Computed values

When triclinic C₃H₁₉NNa₂O₁₂P₂ (P1̄) is calculated with r²SCAN+rVV10 shifted to the HSE06 gap, the n∞ is 1.56, the optical dielectric constant is 2.43, the optical constant n at 589 nm is 1.57, the birefringence in the long-wavelength limit is 0.016, the birefringence value (Δn) at λ = 589 nm is 0.016 and the Abbe number is 74. When orthorhombic Sr₂CaTe₃ (Immm) is calculated with r²SCAN+rVV10 shifted to the HSE06 gap, the n∞ is 2.36, the optical dielectric constant is 5.57, the optical constant n at 589 nm is 2.53, the birefringence in the long-wavelength limit is 0.002, the birefringence value (Δn) at λ = 589 nm is 0.003 and the energy at which direct absorption first reaches 1 per micrometre is 3.25 eV. When monoclinic TlAcW₂O₈ (C2/c) is calculated with r²SCAN shifted to the HSE06 gap, the n∞ is 2.12, the optical dielectric constant is 4.51, the optical constant n at 589 nm is 2.18, the birefringence in the long-wavelength limit is 0.059, the birefringence value (Δn) at λ = 589 nm is 0.065 and the Abbe number is 28. We ran r²SCAN shifted to the HSE06 gap on monoclinic GdTa₄O₁₂ (Pm) and found that its n∞ is 2.26, its optical dielectric constant is 5.12, its optical constant n at 589 nm is 2.26, its birefringence in the long-wavelength limit is 0.145, its birefringence value (Δn) at λ = 589 nm is 0.758 and its energy at which direct absorption first reaches 1 per micrometre is 1.57 eV. We ran r²SCAN shifted to the HSE06 gap + spin-orbit coupling on TlBiF4 (P21/m) and found that its n∞ is 1.95, its optical dielectric constant is 3.80, its optical constant n at 589 nm is 2.01, its birefringence in the long-wavelength limit is 0.102, its birefringence value (Δn) at λ = 589 nm is 0.124 and its Abbe number is 23. When triclinic C₁₆H₂₂N₈NiO₁₀ (P1̄) is calculated with r²SCAN+rVV10 shifted to the HSE06 gap, the n∞ is 1.73, the optical dielectric constant is 2.99, the optical constant n at 589 nm is 1.77, the birefringence in the long-wavelength limit is 0.406, the birefringence value (Δn) at λ = 589 nm is 0.460 and the Abbe number is 25. When tetragonal GdFeO₄ (I4₁/amd) is calculated with r²SCAN+U shifted to the HSE06 gap, the n∞ is 2.52, the optical dielectric constant is 6.35, the optical constant n at 589 nm is 3.63, the birefringence in the long-wavelength limit is 0.406, the birefringence value (Δn) at λ = 589 nm is 0.560 and the energy at which direct absorption first reaches 1 per micrometre is 1.99 eV. When rhombohedral K₇BaLu₂B₁₅O₃₀ (R32) is calculated with r²SCAN shifted to the HSE06 gap, the n∞ is 1.55, the optical dielectric constant is 2.39, the optical constant n at 589 nm is 1.56, the birefringence in the long-wavelength limit is 0.008, the birefringence value (Δn) at λ = 589 nm is 0.008 and the Abbe number is 72.